At the r2SCAN level, MnCr2HfS6 in R3, #146 shows a bulk modulus of 88 GPa.
At the r2SCAN level, BiRuS in P21/c shows a bulk modulus of 126 GPa.
According to r2SCAN, Li3BaSn2 in C2/m, #12 has a bulk modulus of 28 GPa.
At the r2SCAN+rVV10 level, RbBa2Sb5 in Cmc21, #36 shows a bulk modulus of 27 GPa.
According to r2SCAN, Fe3Pd5 in Cmmm, #65 has a bulk modulus of 180 GPa.
At the r2SCAN level, LaZn13 in Fm-3c shows a bulk modulus of 94 GPa.
At the r2SCANh level, matlockite-type BaClF in P4/nmm shows a bulk modulus of 47 GPa. Experiment gives BaClF (P4/nmm) a bulk modulus of 62 GPa.
According to r2SCAN, Ba23PbSb8(BO3)8 in P3m1, #156 has a bulk modulus of 47 GPa.
At the r2SCAN+U level, K3Fe2O4 in Fdd2, #43 shows a bulk modulus of 67 GPa.
At the r2SCAN level, GaVSiO5 in Pnma, #62 shows a bulk modulus of 155 GPa.
At the r2SCAN level, Nb3V8Au in P3m1, #156 shows a bulk modulus of 178 GPa.
According to r2SCAN, Sc2ZnAl2 in C2/m, #12 has a bulk modulus of 80 GPa.